DFT results

Compound & Space group & Theory & Result & measured \\
\hline
Sn2CeNaBr8 & #10 & r2SCAN+U & ΔE_hull 35 meV per atom; mass per unit volume 4.07 g cm⁻³ & - \\
Cm6WO12 & R-3 & r2SCAN & ΔE_hull 0.0 meV per atom; cohesive energy per atom 6.75 eV atom⁻¹; mass per unit volume 10.96 g cm⁻³; total magnetization 0.00 μB per formula unit; DFT+SOC formation energy -3.315 eV atom⁻¹ & - \\
CrSrCsF6 & #74 & r2SCAN+U & ΔE_hull 18 meV per atom; mass per unit volume 4.08 g cm⁻³ & - \\
NpCa2NaO6 & #146 & r2SCAN & ΔE_hull 53 meV per atom; cohesive energy per atom 5.55 eV atom⁻¹; mass per unit volume 5.02 g cm⁻³; DFT+SOC formation energy -2.930 eV atom⁻¹ & - \\
AgY3Ca3S8 & #166 & r2SCAN & ΔE_hull 98 meV per atom; cohesive energy per atom 5.12 eV atom⁻¹; mass per unit volume 3.56 g cm⁻³ & - \\
tin dibromide & #176 & r2SCAN+rVV10 & ΔE_hull 0.0 meV per atom; cohesive energy per atom 2.97 eV atom⁻¹; mass per unit volume 4.85 g cm⁻³; DFT+SOC formation energy -0.816 eV atom⁻¹ & SnBr2 (Pnma): cohesive energy = 2.71 eV per atom (heats of formation), density = 4.92 g/cm³, formation enthalpy = -62.15 kcal/mol (298 K) \\
SbSAt & #62 & r2SCAN+rVV10 & ΔE_hull 0.0 meV per atom; mass per unit volume 6.42 g cm⁻³; DFT+SOC formation energy -0.265 eV atom⁻¹ & - \\
PuLa3O8 & #63 & r2SCAN & ΔE_hull 0.0 meV per atom; cohesive energy per atom 6.46 eV atom⁻¹; mass per unit volume 7.36 g cm⁻³; DFT+SOC formation energy -3.370 eV atom⁻¹ & - \\